DFT-r2SCAN predicts that Na6AgCl8 (Fm-3m) has a silver site moment of 0.37 Bohr magnetons.
DFT-r2SCAN gives thiospinel CuFeCr4S8 a minimum Cu–S interatomic distance of 2.28 Å, a minimum Fe–S interatomic distance of 2.28 Å and a minimum Cr–S interatomic distance of 2.38 Å.
DFT-r2SCAN gives Ti3NbFe (C2/m, no. 12) an average Ti Bader charge of 0.62 e, an average Nb Bader charge of -0.52 e and an average Fe Bader charge of -1.34 e.
DFT-r2SCAN predicts that Sc4InSiC2 (P-6m2, no. 187) has a Si 3p-band center vs. EF (occupied states) of -2.00 eV, a 2p-projected electron count per C site in the occupied bands of 3.5 and a C 2p-band center vs. EF (occupied states) of -1.90 eV.
DFT-r2SCAN predicts that LiLaPdGe2 (I-4m2, no. 119) has a heat of formation of -0.8 eV per atom.
DFT-PBEsol gives CuAu-ordered copper indium sulfide (P-4m2, no. 115) a lowest optical-branch frequency at the BZ center (negative for an imaginary mode) of 65.38 1/cm, a mean phonon thermal conductivity κph at a temperature of 300 K of 12.91 W/(m·K), a κph(300 K) perpendicular to the c axis of 14.13 W/(m·K), a κph ∥ c at 300 K of 10.48 W/(m·K) and an orientation-averaged phonon thermal conductivity at 300 K for isotopically pure material of 13.01 W/(m·K). When CuInS2 (chalcopyrite, I-42d) is measured, the thermal conductivity is 0.037 W/(cm K), or 3.7 W/(m K).
r²SCAN+U gives LiCrB2O5(OH) (Cc, no. 9) a mass per unit volume of 3.52 g/cm3 and an energy above the convex hull of competing phases of 92 meV/atom.
r²SCAN+rVV10 gives C12H17NO4S (P2_1, no. 4) a minimum C–H interatomic distance of 1.09 Å, a minimum C–O interatomic distance of 1.21 Å, a minimum O–S interatomic distance of 1.44 Å, a minimum C–N interatomic distance of 1.45 Å and a closest C–C contact distance of 1.51 Å.
DFT-r2SCAN gives CuAlGeS4 (I-4) a high-frequency dielectric constant ε∞ of 6.12, an ionic dielectric constant of 2.18, a refraction index of 2.47, a birefringence magnitude of 0.079, a reflectance in the transparent region below the gap of 0.180 and an electronic polarizability of 21.5 Å³ per formula unit.
the study of doping limits (r²SCAN+rVV10, against HSE06's band edges) predicts that Li2SnS3 (C2/c) has an n-type doping limit (E_CBM − EF) of 0.00 eV, an EF − EV at the p-type doping limit of 0.78 eV and a higher of the two doping limits, each measured into the gap from its band edge of 0.78 eV.
DFT-r2SCAN gives ordered Ga0.5Al0.5As0.5P0.5 (R3m, no. 160) an ω_max of 455 1/cm, an ωLO,max at Γ of 455 1/cm, a phonon band centre of 245 1/cm, a Debye temperature θD from the average phonon frequency of 469 K, a largest phonon band gap of 12 1/cm and a zero-point vibrational energy of 45.5 meV/atom.
DFT-r2SCAN predicts that strontium trisulfide (P-42_1m, no. 113) has a powder d_eff of 2.10 pm/V, a largest nonlinear optical coefficient d with fundamental and second harmonic polarised in the same direction of 2.86 pm/V and a Miller's ratio of 0.020 pm/V.
r²SCAN+U gives CaV4O9 (P4/n, no. 85) an ω_max of 1075 1/cm, an ωLO,max at Γ of 1071 1/cm, a phonon band centre of 406 1/cm, a Debye temperature θD from the average phonon frequency of 779 K, a largest phonon band gap of 250 1/cm and a zero-point vibrational energy of 75.5 meV/atom.
DFT-r2SCAN gives CrPt5 (P-62m, no. 189) a cell volume per atom of 15 Å³ per atom.
r²SCAN+rVV10 gives KSc3Te5 (C2/m) a theoretical lowest direct bandgap of 0.82 eV and a theoretical Eg^SOC of 0.43 eV.
DFT-r2SCAN predicts that Ni14ZnGa (Amm2, no. 38) has a cell volume per atom of 11 Å³ per atom.
r²SCAN+rVV10 gives BiO(IO3) (Pca21) a 2p-projected electron count per O site in the occupied bands of 4.9 and a mean energy of the filled oxygen 2p states measured from the valence band edge of -2.61 eV.
DFT-r2SCAN gives Ru2O3F3 (R-3) a one-dimensional rms displacement of Ru atoms at 298 K of 0.060 Å, a one-dimensional rms displacement of O atoms at 298 K of 0.088 Å and a one-dimensional rms displacement of F atoms at 298 K of 0.098 Å.
DFT-r2SCAN predicts that yttrium metaphosphate (Cc, no. 9) has an elastic constant C46 of 9.7 GPa.
r²SCAN+rVV10 predicts that a neutral Pr vacancy in Pr3CBr5 (P-1) (site 2i at 0.11 0.54 0.26, Pr-rich) has a defect formation energy of 2.1 eV.
DFT-r2SCAN predicts that Rb6Au2O (P2_1/c, no. 14) has an electric field gradient Vzz at O of 0.70 ×10²¹ V/m², an O NQCC (absolute value) of 0.434 MHz and a highest nuclear quadrupole resonance frequency of oxygen of 0.128 MHz.
r²SCAN+D3(BJ) predicts that PdAu2F5 (C2/m, no. 12) (+2% uniaxial strain along [100], other dimensions held) (remark: doubtful) has a near-Fermi-level density of states (DOS, window half-width ≈ 0.2 eV) of 0.247 states/eV per atom and a strain energy Es of 2.500 meV/atom.
vdW-DF2 predicts that C(Ge) (next to 2 Ge, 2 Ta and 7 V) in Ta3V7Ge6 (P-62m, no. 189) (1 in 12) (remark: doubtful: it includes the strain energy of another functional's geometry) has a substitution energy E_sub of 1.1 eV.
r²SCAN+rVV10 gives C12H4O2S5 (P-1, no. 2) a minimum C–H interatomic distance of 1.08 Å, a closest C–C contact distance of 1.37 Å, a minimum O–S interatomic distance of 1.45 Å and a minimum C–S interatomic distance of 1.70 Å.